Computed values

Crystal  Space group  Method  RI (long-wavelength limit)  ε_∞  Birefringence Δn at long wavelengths  Birefringence value (Δn) at λ = 589 nm  Optical absorption edge at 1 μm⁻¹ (direct transitions only) [eV]
La2ZnIrO6  R-3, No. 148  r2SCAN shifted to the HSE06 gap  2.64  6.97  0.303  0.922  1.43